Q: What does DFT-r2SCAN give for the (10-11) surface of Sr5(PO4)3F in P63/m (ending in half a plane of O over Sr, half a plane of O and O)?
A: The filled surface-state level above Ev is 0.27 eV, the onset of empty surface states below the bulk CB edge is 1.20 eV and the mean tensile surface stress (τ11 + τ22)/2 is 0.0 N/m.

Task: estimate the DFT-r2SCAN result for the (100) surface of Mg4P6N12S in I-43m (ending in half a plane of P over 2 Mg).
Answer: filled surface-state level above Ev 1.37 eV, onset of empty surface states below the bulk CB edge 3.02 eV and mean tensile surface stress (τ11 + τ22)/2 3.0 N/m

Task: estimate the r2SCAN+rVV10 result for the (10-1) surface of C8H16FeN4Na2O4S2 in P21/c (ending in 2 H (out of 3 H) over CH, half a plane of H6O4N2, S, CN, C2H, 3 H, Na2Fe, H (out of 3 H) and CH).
Answer: filled surface-state level above Ev 0.30 eV and mean tensile surface stress (τ11 + τ22)/2 0.1 N/m

Q: What does DFT-r2SCAN give for scheelite-type calcium molybdate (101) in I41/a (terminated by O over O, Mo and O)?
A: The filled surface-state level above Ev is 0.59 eV and the mean tensile surface stress (τ11 + τ22)/2 is 1.0 N/m.

Task: estimate the DFT-r2SCAN result for the (011) face of C2S (Ca2SiO4) in P21/c (terminated by CaO over Ca).
Answer: filled surface-state level above Ev 0.78 eV, onset of empty surface states below the bulk CB edge 0.81 eV and mean tensile surface stress (τ11 + τ22)/2 -0.8 N/m

Q: What does DFT-r2SCAN give for MgLa2O4 (103) in I4/mmm (terminated by a half layer of O over O and La)?
A: The filled surface-state level above Ev is 0.39 eV and the mean tensile surface stress (τ11 + τ22)/2 is -0.8 N/m.

Task: estimate the DFT-r2SCAN result for the (101) face of holmium orthophosphate (HoPO4) in I41/amd (terminated by Ho over 2 O) (remark: 4f levels left out).
Answer: filled surface-state level above Ev 0.39 eV, onset of empty surface states below the bulk CB edge 1.99 eV and mean tensile surface stress (τ11 + τ22)/2 0.9 N/m

Task: estimate the DFT-r2SCAN result for alpha-PbO2-type magnesium fluoride (110) (terminated by F over Mg).
Answer: filled surface-state level above Ev 0.49 eV, onset of empty surface states below the bulk CB edge 0.38 eV and mean tensile surface stress (τ11 + τ22)/2 0.9 N/m

Task: estimate the r2SCAN+rVV10 result for the (011) surface of C9H11Cu2N15 in P-1 (ending in N (out of HN) over H, H, HN, H (out of HN) and C2H).
Answer: filled surface-state level above Ev 0.70 eV, onset of empty surface states below the bulk CB edge 0.25 eV and mean tensile surface stress (τ11 + τ22)/2 0.0 N/m

Task: estimate the DFT-r2SCAN result for the (100) surface of ZnB4O7 in Cmcm (ending in O over B).
Answer: filled surface-state level above Ev 0.99 eV, onset of empty surface states below the bulk CB edge 0.15 eV and mean tensile surface stress (τ11 + τ22)/2 2.6 N/m

Q: What does DFT-r2SCAN give for the (133) face of barium digermanate (BaGe2O5) in Cmce (terminated by 2 O (out of Ba2O10) over Ba2O8 (out of Ba2O10) and 4 Ge)?
A: The filled surface-state level above Ev is 0.39 eV and the mean tensile surface stress (τ11 + τ22)/2 is 1.0 N/m.

Task: estimate the DFT-r2SCAN result for Ta3BiO9 (10-2) in P21/m (terminated by 2 O over 2 O and O).
Answer: filled surface-state level above Ev 0.48 eV and mean tensile surface stress (τ11 + τ22)/2 0.7 N/m